At the r²SCAN level, La3Gd5O12 in I212121 shows a phonon contribution to the entropy (T = 50 K) of 38 J/(mol K), a phonon contribution to the entropy (T = 100 K) of 134 J/(mol K), a phonon contribution to the entropy (T = 200 K) of 330 J/(mol K), a phonon contribution to the entropy (T = 298 K) of 486 J/(mol K), a phonon contribution to the entropy (T = 600 K) of 806 J/(mol K) and a phonon contribution to the entropy (T = 1000 K) of 1052 J/(mol K). At the r²SCAN level, Ba3 O9 Sb2 Sr1 in P-1, no. 2 shows a heat capacity at 50 K and constant volume of 84 J/(mol K), a heat capacity at 100 K and constant volume of 165 J/(mol K), a heat capacity at 200 K and constant volume of 258 J/(mol K), a heat capacity at 298 K and constant volume of 306 J/(mol K), a heat capacity at 600 K and constant volume of 352 J/(mol K) and a heat capacity at 1000 K and constant volume of 366 J/(mol K). According to r²SCAN, HfTaFe2 in P4/mmm has a distance to the convex hull of 103 meV per atom, a cohesive energy of the solid of 6.00 eV per atom, a density of states at the Fermi level of 0.59 per eV per atom, a bare Sommerfeld coefficient of 5.56 mJ/(mol K²), a density of 13.12 g/cm3 and a spin-orbit-corrected formation energy per atom of -0.106 eV per atom. According to r²SCAN, Ag2 Cs3 F9 Pb1 in P-3m1, no. 164 has a distance to the convex hull of 16 meV per atom, a cohesive energy of the solid of 3.52 eV per atom, a density of states at the Fermi level of 0.27 per eV per atom, a bare Sommerfeld coefficient of 9.8 mJ/(mol K²), a density of 5.85 g/cm3 and a spin-orbit-corrected formation energy per atom of -2.262 eV per atom.